| Crystal | Symmetry | Method | Result | measured |
|---|---|---|---|---|
| LiSc3Pd4 | Im-3m, No. 229 | PET-OMAD-S (machine-learned potential) | average linear CTE at 300 K 15.53 ×10⁻⁶ K⁻¹; Grüneisen constant γ at 300 K 2.015; Cp at 300 K 192.72 J/(mol K); standard entropy at 298.15 K 292.48 J/(mol K) | - |
| CaF2 (calcium difluoride) | Pnma, No. 62 | PBEsol | minimum optical phonon frequency ω_min at the Γ point (imaginary modes negative) 85.02 1/cm; average linear CTE at 300 K 20.06 ×10⁻⁶ K⁻¹; Grüneisen constant γ at 300 K 1.565; Cp at 300 K 67.62 J/(mol K); standard entropy at 298.15 K 72.84 J/(mol K) | CaF2 (Fm-3m): linear thermal expansion coefficient 18.7 10⁻⁶/K; CaF2 (fluorite, Fm-3m): heat capacity 66.9 J/(mol K) (single crystal, 296.5 K), standard entropy 68.87 J/(mol K) (298 K); CaF2 (phase not stated): Grüneisen parameter 1.83 (thermal Grüneisen parameter) |